| crystal | symmetry | case | method | remark | result |
|---|---|---|---|---|---|
| C₂₂H₂₄N₂O₈ | P1̄, #2 | - | r2SCAN+SOC | - | band gap E_g including spin-orbit coupling (r2SCAN) 2.05 eV |
| In₅Co₂Mg | P4₂/m, #84 | - | DFT-r2SCAN | - | V_zz at the Mg nucleus -3.27 ×10²¹ V/m²; (V_xx − V_yy)/V_zz at the Mg site 0.01; magnitude of the Mg quadrupole coupling constant 15.7 MHz; max. NQR freq. (Mg) 4.71 MHz; V_zz at the Co nucleus 1.52 ×10²¹ V/m²; (V_xx − V_yy)/V_zz at the Co site 0.98 |
| Bi₂La₄S₉ | Pnma, #62 | S-site F, 4c lattice site at (0.5, 0.25, 0.61) in reduced coordinates | r2SCAN+rVV10 with HSE06 band edges | - | E_ZPL (hole capture, initial charge -1) 1.10 eV; Franck–Condon relaxation energy on hole trapping by the -1 charge state 0.51 eV; avg. phonon energy (h⁺ capture at q = -1) 21 meV; HR factor S, lower limit (h⁺ capture, charge state -1) 24.6; classical NMP hole-capture barrier (initial charge state -1) 0.17 eV; peak photon energy emitted if hole capture by the -1 charge state is radiative 0.59 eV |
| C16H14N2O4Pb | C2/c | (010) surface, ending in 2 O over 2 H, from the bulk band edges | DFT-HSE06 | - | surface IP 6.9 eV |
| AlScSi | I4₁md, #109 | - | DFT-HSE06 | doubtful: it includes the strain energy of another functional's geometry | ΔH_f -0.5 eV/atom |
| C14 Laves phase Fe₂Nb | - | - | DFT-r2SCAN | - | shear modulus 94 GPa; Young's modulus (Y) 238 GPa |
| MnPt3O6 | Cmmm | - | r2SCAN+SOC | - | magnetic anisotropy energy density 0.37 MJ/m³; magnetocrystalline energy 0.27 meV per magnetic atom |
| ScMgNO | P4/mmm, #123 | P = 3 GPa | PET-OMat-S+D3(BJ) (machine-learned potential) | - | volume 10 Å³/atom |
| SnSc₂Bi₂PbO₁₂ | Cmm2, #35 | - | r2SCAN+rVV10 | - | net magnetization 0.0 μ_B/atom |
| MgSeO3·2H2O | P21/c | (001) surface, ending in O over OH, from the bulk band edges | DFT-r2SCAN | - | surface IP 7.5 eV |
| Rh₆WV | P6̄m2, #187 | - | DFT-r2SCAN | - | interband ε_2 at 3 eV 33; interband ε_2 at 5 eV 8.8 |
| In₂NbTi₅ | I4/mmm, #139 | - | DFT-r2SCAN | - | worst-axis ρ_0λ 70.5 ×10⁻¹⁶ Ω m² |
| Sn₃ZnIr₂Ca₂ | Cm, #8 | - | DFT-r2SCAN | - | density of states at the Fermi level 0.41 per eV per atom |
| AlClBr₂ | P1, #1 | - | MACE-MPA-0+D3(BJ) (machine-learned potential) | - | volume 26 Å³/atom |
| MgCaRb₂Sb₂ | P4̄m2, #115 | - | DFT-PBEsol | - | calculated energy gap 1.2 eV |
| InNi₂Tm₄Ge₄ | C2/m, #12 | - | DFT-r2SCAN | - | Ni–Ge nearest-neighbor distance 2.35 Å; In–Ge nearest-neighbor distance 2.81 Å; Tm–Ge nearest-neighbor distance 2.86 Å |
| Y₃CBi | P4/mbm, #127 | - | DFT-r2SCAN | - | Y–C nearest-neighbor distance 2.46 Å; Y–Bi nearest-neighbor distance 3.31 Å |
| Ti3Co2Rh | P4/mmm | - | DFT-r2SCAN | - | log-log slope of magnetic moment versus volume 1.76; K 177 GPa |
| palladium contact on GaN, Pd(001)/GaN(0001), with selenium on the nitrogen site at the interface | - | 1.42×10¹⁴ cm⁻² | DFT-HSE06 | the cell has a built-in field; a lone dopant may differ; an idealized interface; the same calculation in r2SCAN failed its lab check on Si and Ge | electron Schottky barrier height 1.60 eV; hole barrier height 1.59 eV |
| GaCr₂C MAX phase | - | -3% biaxial strain parallel to (0001), zero out-of-plane strain | DFT-r2SCAN | - | mean nearest-neighbor separation 2.092 Å; minimum first-shell coordination distance d_min of C 1.933 Å; longest C–neighbour distance in the first coordination sphere 1.933 Å |
| GaBi₃O₆ | Cmc2₁, #36 | - | DFT-r2SCAN | - | upper limit of the energy barrier to polarisation reversal 214 meV atom⁻¹; upper bound to the double-well depth of the polar distortion 60.1 meV atom⁻¹; intrinsic coercive field E_c (upper bound) 747 MV/cm; energy of the nonpolar reference structure relative to the polar phase 171 meV atom⁻¹ |
| V₄BaO₆ | P4/mmm, #123 | with the lattice vectors of BaNb₄O₆ | DFT-r2SCAN | doubtful | net magnetization 0.1 μ_B/atom |
| Ba₅B₄O₁₀F₂ | C2/c, #15 | - | DFT-HSE06 | - | calculated energy gap 6.3 eV |
| Sb₂Te(0001)/YGe(001) interface | - | - | r2SCAN+rVV10 | - | work of separation 0.977 J/m²; minimum interfacial distance 2.62 Å; work function of Sb₂Te minus that of YGe 0.905 eV |